DFT results

According to r2SCAN, orthorhombic Gd2TeO6 [P212121] has an energy of formation of -2.72 eV/atom.